We ran AMSET (on r2SCAN's bands) on O5TeZn2 in P21 (wavelength: 193, thickness: 1200, diameter: 40, bias: 3, gap: HSE06, bands: semilocal) and found that its μ_n (photodiode) is 74.2 cm2/V·s and its mobility μ_p of holes in the photodiode material is 3.3 cm2/V·s.